DFT results

AgGa5Se8 (C2) was studied in r2SCAN meta-GGA, where its bulk modulus B0 equals 41 GPa. Within r2SCAN + SOC, holes in La3SiN4F (Pnma) is found to have a thermopower at 300 K for a doping level of 1e+18 cm⁻³ of 661 μV/K, a thermopower at 300 K for a doping level of 1e+19 cm⁻³ of 462 μV/K, a thermopower at 300 K for a doping level of 1e+20 cm⁻³ of 265 μV/K and a thermopower at 300 K for a doping level of 1e+21 cm⁻³ of 79 μV/K. Within r2SCAN meta-GGA, BiInGeO5 (C2/c) is found to have a ⟨V_Bader⟩(Bi) of 18.3 Å^3, a ⟨V_Bader⟩(In) of 11.5 Å^3, a ⟨V_Bader⟩(Ge) of 8.0 Å^3 and a ⟨V_Bader⟩(O) of 14.1 Å^3. Within HSE06 hybrid DFT, an indium monovacancy complexed with a phosphorus-on-indium antisite defect (V_In–P_In) in ZB InP (remark: P_In–v_In(+1) can rearrange into a lower defect; P_In–v_In can rearrange into a lower defect; shallow levels aren't counted) is found to have a most positive stable charge state of 1 e. Within DFT (PBEsol), HfTiNS (P-3m1) is found to have an enthalpy of formation of -1.71 eV atom⁻¹. Within r2SCAN + SOC, LiAgCaCl4 (Imma) is found to have a valence-band spin-splitting energy of 0.00 meV, a valence-band spin-splitting coefficient α of 0.00 eV Å, a spin-splitting energy ΔE (CB) of 0.00 meV and a spin-splitting parameter α of the conduction band of 0.00 eV Å. La2ZnRhO6 (R-3) was studied in r2SCAN meta-GGA, where its solar-weighted absorptance of an optically thick sample equals 80 %, its daylight transmission at 10 nm thickness equals 78 % and its average imaginary part of the interband relative permittivity (800–2500 nm) equals 1.4. Li3Tl2Br5 (C2/m) was studied in MGGAC, where its calculated electronic band gap equals 3.71 eV. Th(SO4)(TeO3) (P2_1/c) was studied in r2SCAN+rVV10, where its minimum S–O interatomic distance equals 1.45 Å, its minimum Te–O interatomic distance equals 1.85 Å and its minimum Th–O interatomic distance equals 2.20 Å. Ti3NiZn2 (P4/mmm) was studied in r2SCAN+rVV10, where its net spin moment equals 0.24 μB/atom. glassy Te41Ge32Sb27 was studied in r2SCAN+rVV10 (remark: a learned potential made the glass), where its volumetric mass density equals 5.661 g/cm3, its E equals 28.425 GPa, its mean coordination number equals 2.993, its mean nearest-neighbour bond distance equals 2.742 Å and its formation energy equals 0.074 eV atom⁻¹. tetragonal calcium peroxide (001) on a tetragonal barium titanate (100) substrate was studied in r2SCAN+rVV10, where its work of separation equals 0.880 J/m^2, its shortest interatomic distance across the interface equals 2.00 Å and its potential step due to the interface dipole equals -0.908 eV. ScTi (Pmmn) was studied in r2SCAN meta-GGA, where its largest sphere-integrated spin magnetisation equals 0.85 μ_B. Within r2SCAN meta-GGA, Co2Si3 (P-3m1) is found to have a bare plasma frequency ωpl of 3.21 eV, an rms electron group velocity at EF of 3.74 ×10⁵ m/s, a resistivity–mean free path product (ρλ) of 22.1 ×10⁻¹⁶ Ω m², a lowest plasma frequency ωp of 3.07 eV, a plasma frequency along the direction where it is highest of 3.27 eV and a resistivity–mean free path product along the best axis of 21.7 ×10⁻¹⁶ Ω m². Within r2SCAN meta-GGA, SrRhPtGa2 (I-4m2) is found to have a zz component of the Sr electric-field-gradient tensor in its principal axis system of -7.03 ×10²¹ V/m², a ηQ(Sr) of 0.00, an absolute value of eQV_zz/h at the strontium nucleus of 51.8 MHz, a max. NQR freq. (Sr) of 8.63 MHz and a ηQ(Rh) of 0.00. Sr2ZnSe2F2 (P-4m2) was studied in SCAN, where its calculated Eg (direct) equals 2.542 eV. Within HSE06 hybrid DFT, Mo2IrZn (P4/mmm) is found to have an average DOS within approximately ±0.2 eV of the Fermi level of 0.726 states/eV per atom and a ⟨vF⟩ of 4.526 10⁵ m/s. V2SiO6 (C2/c) was studied in r2SCAN+U, where its net spin moment equals 0.00 μB/atom. Zr3Ni2IrAl3 (P-62m) was studied in r2SCAN meta-GGA, where its unscreened intraband plasma energy equals 3.43 eV, its minimum unscreened plasma energy over polarizations equals 2.25 eV, its lowest plasmon frequency equals 16.96 eV, its solar-weighted absorptance of an optically thick sample equals 44 %, its daylight transmission at 10 nm thickness equals 18 % and its width of the photon-energy range with hyperbolic dispersion equals 0.00 eV. Within r2SCAN meta-GGA, ScTiAu2 (Pmma) is found to have an average DOS within approximately ±0.2 eV of the Fermi level of 0.749 states/eV per atom, a degree of spin polarisation around EF of 20.97 % and a maximum atom-resolved spin moment of 0.605 μ_B. Within r2SCAN meta-GGA, the (10-10) facet of Ba3Ta6Si4O26 (P-62m) (top layer 2 O, then Ba, from the bulk band edges) is found to have a surface electron affinity χ of 4.06 eV. rhombohedral titanium(III) oxide (01-12) on a rhombohedral perovskite LaCuO3(10-14) substrate was studied in r2SCAN+rVV10, where its work of separation equals 4.33 J/m^2, its shortest interatomic distance across the interface equals 1.68 Å and its work function of Ti2O3 minus that of LaCuO3 equals -3.01 eV. Within r2SCAN+rVV10, CaF2-type nickel disilicide (110) on a rhombohedral Ba2NF(10-14) substrate is found to have a shortest interatomic distance across the interface of 1.72 Å and a potential step due to the interface dipole of 3.29 eV. Within r2SCAN meta-GGA, YHf2N3 (P-3m1) is found to have a superconducting Tc for a Coulomb pseudopotential of 0.10 of 6.6 K and a superconducting Tc for a Coulomb pseudopotential of 0.16 of 2.8 K.